Computed values

According to r2SCAN+D3(BJ), trigonal V3S2Se4 in P3m1 (lattice parameters set to Mo3S2Se4 values) (remark: doubtful) has a spin polarisation near the Fermi level of -3.12 %. According to TM, hexagonal SmAgPb in P6_3mc has a spin polarisation near the Fermi level of 82.12 % and a largest spin moment on one atom of 5.368 μB.